With r²SCAN, we obtain for InMg2SbO6 in No. 146 an energy above hull (E_hull) of 0.0 meV/atom, an E_coh per atom of 4.79 eV atom⁻¹, a calculated density of 5.65 g/cm3 and a formation energy E_f calculated with spin–orbit coupling (SOC) of -2.242 eV atom⁻¹. As measured, InMg2SbO6 (rhombohedral Mg3TeO6 type, R-3) has a density of 5.43 g/cm³ (X-ray density).